With DFT-r2SCAN, we obtain for tetragonal PtPd3Hf2 [No. 99] a volume of 17 A^3/atom.
Calculations on rhombohedral HfIn2MnO6 [No. 146] with r2SCAN+U yield a number of electrons in occupied 3d states per Mn atom of 5.2, a VBM-referenced center of mass of the occupied Mn 3d partial DOS of -2.07 eV, a number of electrons in occupied 5s states per In atom of 0.5, a VBM-referenced center of mass of the occupied In 5s partial DOS of -5.89 eV, a number of electrons in occupied 5p states per In atom of 0.7 and a VBM-referenced center of mass of the occupied In 5p partial DOS of -4.24 eV.